Crystal & Symmetry & Theory & Result \\
\hline
Zn$_3$Cu$_2$Zr & P6/mmm & r2SCAN & ρ × λ (worst axis) 19.0 ×10⁻¹⁶ Ω m² \\
InYb$_2$ & Pnma & r2SCAN & Yb 5d PDOS at E$_F$ (states/eV/Yb atom) 0.63; Yb 4f PDOS at E$_F$ (states/eV/Yb atom) 1.09; In 5s PDOS at E$_F$ (states/eV/In atom) 0.015; In 5p PDOS at E$_F$ (states/eV/In atom) 0.88 \\
Cd$_2$AsI & I$\bar{4}$2d & HSE06 & theoretical minimum direct band gap 1.52 eV \\
Sr3Te2S & P-3m1 & r2SCAN+rVV10 & Sr root mean square displacement (1D RMSD) at 298 K 0.102 angstrom; Te root mean square displacement (1D RMSD) at 298 K 0.100 angstrom; S root mean square displacement (1D RMSD) at 298 K 0.102 angstrom \\